## NaSrHfNbO₆ [F4̄3m]
MACE-MPA-0 (machine-learned potential) results
unit-cell volume: 543.3 Å³
number of formula units Z: 4

## GeSiO4 [C2]
GGA-PBE results
volume of the conventional unit cell: 387.0 Å³
number of formula units Z: 4
volume per atom: 16.13 Å³

## Sr₂FeF₆ [P2₁/c]
r2SCAN+U results
conventional cell volume: 270.4 Å³
number of formula units Z: 2

## Sr₂TiTaO₆ [P2₁/c]
r2SCAN+U results
unit cell volume: 254.4 Å³
number of atoms in the cell: 20

## cubic CsPbCl₃ [Pm3̄m]
r²SCAN results
cell volume V: 182.8 Å³
number of atoms in the cell: 5

## AlVO₄ [C2/m]
r²SCAN results
volume of the conventional unit cell (24 atoms): 254.7 Å³
volume per atom: 10.61 Å³

## BaCa₃Cu [Cmcm]
r²SCAN results
volume of the conventional unit cell: 794.0 Å³
number of formula units Z: 4

## Cd2HgZnSe4 [I-4]
HSE06 results
conventional cell volume: 440.9 Å³
number of atoms in the cell: 16

## IrCu [P-6m2]
GGA-PBEsol results
conventional cell volume: 26.03 Å³
number of formula units Z: 1
volume per atom: 13.01 Å³

## Ta2MoSi2 [P4/mbm]
vdW-DF-C09 results
conventional cell volume: 151.9 Å³
number of formula units Z: 2
volume per atom: 15.19 Å³

## MgPb₃Sn₂Se₆ [P3m1]
HSE06 results
cell volume V (12 atoms): 326.1 Å³
volume per atom: 27.17 Å³

## Cs2Li2SeS [P-1]
HSE06 results
cell volume (12 atoms): 448.5 Å³
volume per atom: 37.38 Å³

## CsK2(CO3)2 [C2/m]
r²SCAN results
cell volume V: 405.2 Å³
number of formula units Z: 2
volume per atom: 18.42 Å³

## MgTaRuCu [F4̄3m]
r²SCAN results
unit-cell volume (16 atoms): 239.9 Å³

## Ta₂Sn₃SSe₉ [P3m1]
r2SCAN+rVV10 results
volume of the conventional unit cell (Z = 1): 365.3 Å³

## ordered Mg₀.₄Zn₀.₆O [Imm2]
LDA results
unit-cell volume: 232.2 Å³
number of atoms in the cell: 20

## ThPa₃O₈ [R3̄m]
r²SCAN results
cell volume (hexagonal axes, Z = 3): 500.0 Å³
volume per atom: 13.89 Å³

## LaAg2SbO2Se2 [P4mm]
r²SCAN results
conventional cell volume: 153.2 Å³
number of formula units Z: 1

## NbNi [Pmma]
PET-OMat-S (machine-learned potential) results
unit-cell volume (Z = 2): 57.52 Å³
volume per atom: 14.38 Å³

## SrSn₂Se₅ [P1̄]
r²SCAN results
volume of the conventional unit cell (Z = 10): 2279 Å³

## BaNdO(BO3) [Pm]
r²SCAN results
volume of the unit cell (Z = 6): 641.8 Å³
volume per atom: 15.28 Å³

## La₃Cu₃Sb₄ [I4̄3d]
r²SCAN results
unit-cell volume: 966.8 Å³
number of atoms in the cell: 40
volume per atom: 24.17 Å³

## CsAg3Se2 [C2/m]
GGA-PBE results
conventional cell volume: 652.3 Å³
number of formula units Z: 4

## ordered Zr₀.₂₅Ti₀.₇₅Si [Pm]
r²SCAN results
volume of the conventional unit cell: 124.3 Å³
number of atoms in the cell: 8
volume per atom: 15.54 Å³